With optPBE-vdW, we obtain for antiperovskite InSc$_3$N in Pm$\bar{3}$m, no. 221 a unit cell volume of 89.60 Å³ and a number of formula units Z of 1.